Computed values

Ge4P7N [R3] by DFT-r2SCAN (remark: doubtful) => mean distance from N to its nearest neighbour 1.676 Å